First-principles data

Nb2WRe5N12 (P321) was studied in DFT (r2SCAN), where its net magnetic moment equals 2.90 μB per formula unit.

Within DFT (PBEsol), LaMn2Sn2 (I4/mmm) (remark: not the ground state) is found to have a total spin moment per formula unit of 6.97 μB.